HSE06 predicts that interstitial H in Pb5O4(SO4) [P21/c] has a transition level above valence band (+1/-1) of 2.86 eV and a transition level below conduction band (+1/-1) of 0.58 eV.

r2SCAN+rVV10 gives Te2SO7 [Pmn21] a non-polar reference's energy above the crystal of 140 meV/atom.

r2SCAN+rVV10 gives spinel Lu2MgSe4 (at 600 K) a frequency below which heat is carried in 100 nm grains (50%) of 39 cm-1 and a frequency below which heat is carried in 100 nm grains (90%) of 103 cm-1.

r2SCAN with HSE06 band edges gives Hf3Mg on amorphous Al2O3 (remark: a learned potential made the glass; doubtful) a hole barrier of 4.759 eV.

r2SCAN predicts that intermetallic ZrTa4Nb5 [P4/mmm] has a wavelength (dip in reflectance) of 550 nm and a reflectance (dip in reflectance) of 44 %.

r2SCAN+rVV10 with HSE06 band edges gives Hf (0001) [P6_3/mmc]/ZnGeAs2 (101) [I-42d] (remark: this method failed a lab check: a barrier's change between two metals on one substrate) an electron barrier of 0.44 eV and a hole barrier of 0.58 eV.

r2SCAN gives lithium lanthanum technetium oxide (LiLa2TcO6) [P2_1/c] an energy above hull of 0.0 meV/atom, a cohesive energy of 6.12 eV/atom and a density of 6.42 g/cm³.

r2SCAN predicts that Sr4Ga2O7 [P21/c] has an electrons per atom (filled shells, Ga 4s) of 0.5, a band centre from the valence band top (filled shells, Ga 4s) of -4.81 eV, an electrons per atom (filled shells, Ga 4p) of 0.8, a band centre from the valence band top (filled shells, Ga 4p) of -2.51 eV, an electrons per atom (filled shells, O 2p) of 5.2 and a band centre from the valence band top (filled shells, O 2p) of -1.30 eV.

r2SCAN+rVV10 gives a random alloy of MgxAg1−xTe (x = 0.625) [P6_3mc] an energy of formation of -0.5 eV per atom.

r2SCAN gives PmAsO4 [I4_1/amd] a distance to the next valence band of 0.00 eV.

r2SCAN gives Sc3RhGa3Si2 [P-62m] a nearest neighbours (Ga–Si) of 2.53 Å, a nearest neighbours (Rh–Ga) of 2.58 Å and a nearest neighbours (Sc–Rh) of 2.74 Å.

HSE06 with spin–orbit coupling gives electrons in C12H12Br2CdN2O2 [P-1] a Seebeck coefficient at 900 K (doping 1e+18 per cm³) of -704 μV/K, a Seebeck coefficient at 900 K (doping 1e+19 per cm³) of -505 μV/K, a Seebeck coefficient at 900 K (doping 1e+20 per cm³) of -306 μV/K and a Seebeck coefficient at 900 K (doping 1e+21 per cm³) of -103 μV/K.

r2SCAN predicts that Ca3Fe2Ni4 [C2/m] has a calculated band gap of 0.0 eV.

r2SCAN+rVV10 predicts that Cu2TeCl6 [R-3] has a volume of 23 Å³ per atom.

AM05 gives Pb at the Al position in intermetallic Zr5AlSn3 [P6_3/mcm] (1 in 4) (remark: doubtful: it includes the strain energy of another functional's geometry) a substitution energy of 0.8 eV.

a dielectric-dependent hybrid with spin–orbit coupling gives the NaSbO3/BiAlxSc1−xO3 (x = 0.5) heterojunction, coherently strained to (001)-oriented LaAl0.5Sc0.5O3 a hole barrier from the first layer into the second of -1.61 eV, a calculated first layer's gap of 3.17 eV and a calculated second layer's gap of 3.11 eV.

r2SCAN with HSE06 band edges predicts that N at the Si position in ordered TiPtSn0.5Si0.5 [Pm] (site 1a at 0.25 0 0.24) (remark: further charges may be stable) has a unpaired electrons (charge +1) of 0.00 and a unpaired electrons (charge -2) of 1.

r2SCAN gives intermetallic Y2RuAu [Fm-3m] a wavelength (dip in reflectance) of 420 nm and a reflectance (dip in reflectance) of 42 %.

PBEsol predicts that gallium gold antimonide (GaAu2Sb) [R-3m] has an energy of formation of -0.1 eV per atom.

r2SCAN+rVV10 with HSE06 band edges gives SrS (100) [Fm-3m] on MgB4 (001) [Pnma] a valence offset (film less substrate) of -2.54 eV and a conduction offset (film less substrate) of 0.207 eV.

r2SCAN predicts that Zn3SeTe2 [P63mc] has a lattice constant a of 4.214 Å, a lattice constant c of 20.77 Å, a density of 5.512 g/cm³ and a mean distance to the nearest neighbour of 2.550 Å.

r2SCAN+rVV10 gives Cu (001) on top of rock salt-structured LiCl (001) (remark: this method failed a lab check: a work of adhesion's change between two substrates) a work of separation of 0.420 J/m², a work of adhesion (at most twice the metal's surface energy) of 0.419 J/m² and a contact angle of 142 degrees.

r2SCAN predicts that La4C5Cl2 [C2/m] has an elastic constant (C46) of 12.9 GPa.

r2SCAN predicts that ordered KIn0.5Ga0.5O2 [I-4] has an electrons per atom (filled shells, Ga 4s) of 0.5, a band centre from the valence band top (filled shells, Ga 4s) of -4.71 eV, an electrons per atom (filled shells, Ga 4p) of 0.8, a band centre from the valence band top (filled shells, Ga 4p) of -2.47 eV, an electrons per atom (filled shells, O 2p) of 5.1 and a band centre from the valence band top (filled shells, O 2p) of -1.33 eV.

PBE0 predicts that Ge at the Zr position complexed with Sc at the Zr position in monoclinic ZrO2 (remark: the host may rearrange around Ge_Zr–Sc_Zr(+1)) has a transition level above valence band (+1/0) of 0.82 eV.

r2SCAN+U gives manganese gold oxide (MnAuO3) [P2_1/m] a nearest neighbours (Mn–O) of 1.92 Å and a nearest neighbours (Au–O) of 1.98 Å.

r2SCAN+rVV10 predicts that gold titanium telluride (Au2TiTe3) [C2/m] has a volume of 26 Å³ per atom.

r2SCAN gives YGa2 [P6/mmm] a density of 6.07 g/cm³, an energy above competing phases of -63 meV/atom, a cohesive energy of 4.04 eV/atom and a states at Fermi level of 0.36 per eV per atom.

r2SCAN+U gives rubidium nickel rhodium fluoride (RbNiRhF6) [P312] a mean Bader charge (Rb) of 0.94 e, a mean Bader charge (Ni) of 1.49 e, a mean Bader charge (Rh) of 1.66 e and a mean Bader charge (F) of -0.68 e.

r2SCAN gives intermetallic HfZr2Ga9 [P4/mmm] a reflectance (450 nm) of 61 %, a reflectance (550 nm) of 55 %, a reflectance (633 nm) of 61 % and a reflectance (650 nm) of 63 %.

r2SCAN predicts that Ga2GeO5(001) [I4_1/amd] has a surface energy of 0.9 J/m².

r2SCAN gives A15 Mo3Al a mean linear thermal expansion (1000 K) of 6.9 ppm/K and a mean linear thermal expansion (1300 K) of 7.0 ppm/K.